Simulation summary

At the LDA level, W₂MoSi₃Ge₃ [C2] shows a volume of the unit cell (Z = 2) of 248.5 Å³.
According to r2SCAN+rVV10, rock-salt ZrP has a volume of the unit cell of 147.1 Å³ and a number of formula units Z of 4.
According to r2SCAN, B1 NbC has a unit cell volume (Z = 4) of 90.02 Å³.
At the PBEsol level, Li₂TaNbO₆ [Amm2] shows a volume of the conventional unit cell of 278.3 Å³ and a number of formula units Z of 2.